Compound & Space group & Case & Method & RPA adsorption energy of N [eV] \\
\hline
(100) rock salt hafnium carbide surface & Fm$\bar{3}$m, no. 225 & sites: 1 & RPA, on RPBE's structures & 0.28 \\